Computed values

At the DFT-HSE06 level, Ta4AlGe [I422] shows a near-Fermi-level density of states (DOS, window half-width ≈ 0.4 eV) of 0.448 states/eV per atom and a highest Gamma-point phonon wavenumber of the calculated cell of 431.2 cm^-1.
According to rev-vdW-DF2, Pt9CuSn2 [P4/mmm] has a near-Fermi-level density of states (DOS, window half-width ≈ 0.4 eV) of 0.758 states/eV per atom.
At the optB86b-vdW+SOC level, Ti5S4 [I4/m] shows a near-Fermi-level density of states (DOS, window half-width ≈ 0.4 eV) of 0.768 states/eV per atom.
At the DFT-r2SCAN level, Ga substituting for Sn in Ba2Zn2GeSn [P-6m2] (1 in 4) (remark: doubtful: the average over energy may be far from the value at the Fermi level itself, and can even change the other way) shows a near-Fermi-level density of states (DOS, window half-width ≈ 0.4 eV) of 0.344 states/eV per atom.
At the rVV10 level, P substituting for Se (site 1 of 4) in VSnS2Se2 [Pm] (12.5% P) shows a near-Fermi-level density of states (DOS, window half-width ≈ 0.4 eV) of 0.488 states/eV per atom, a spin polarization near the Fermi level of 26.22 %, a net magnetic moment of the simulation cell (spin only) of 1.732 Bohr magnetons and a max. atomic spin moment ms of 0.776 Bohr magnetons.
According to DFT-r2SCAN, a neutral missing silver atom (v_Ag) in AuAgCuIn [P3m1] (36-atom cell) has a near-Fermi-level density of states (DOS, window half-width ≈ 0.4 eV) of 0.281 states/eV per atom.
According to HSE06+D3(BJ), VSeS [P3m1] (3 + 3 superlattice) has a near-Fermi-level density of states (DOS, window half-width ≈ 0.4 eV) of 0.177 states/eV per atom, a spin polarization near the Fermi level of 63.10 % and a max. atomic spin moment ms of 1.454 Bohr magnetons.
At the DFT-HSE06 level, BaSrAu2P2 [I-4m2] shows a near-Fermi-level density of states (DOS, window half-width ≈ 0.4 eV) of 0.126 states/eV per atom.
At the v2-sregTM level, neutral antisite gold on the strontium sublattice (Au_Sr) in SrAu6Ga2 [C2/m] (36-atom cell) shows a near-Fermi-level density of states (DOS, window half-width ≈ 0.4 eV) of 0.344 states/eV per atom.
According to DFT-PBEsol, a neutral missing zinc atom (v_Zn) in TaPd9Zn2 [P4/mmm] (48-atom cell) has a near-Fermi-level density of states (DOS, window half-width ≈ 0.4 eV) of 0.763 states/eV per atom.
At the BEEF-vdW level, a cadmium dopant on a titanium site (Cd_Ti) (next to 10 Pd and 4 Ti) in Ti3Pd5 [P4/mmm] (1 in 12) shows a near-Fermi-level density of states (DOS, window half-width ≈ 0.4 eV) of 0.859 states/eV per atom.
According to DFT-HSE06, CaNi2P4 [Fddd] has a near-Fermi-level density of states (DOS, window half-width ≈ 0.4 eV) of 0.258 states/eV per atom.